Simulation summary

According to r2SCAN with spin–orbit coupling, trigonal Br6Cs2NaRh in P-3m1, no. 164 has a bandgap (r2SCAN, SOC included) of 1.71 eV.